Simulation summary

Q: What does r²SCAN+D3(BJ) give for SNF [P4̄2₁c]?
A: The unit cell volume (24 atoms) is 345.6 Å³ and the volume per atom is 14.40 Å³.

Task: estimate the PET-OMAD-S (machine-learned potential) result for W₃Ge [Pm3̄n].
Answer: unit cell volume (Z = 2) 121.2 Å³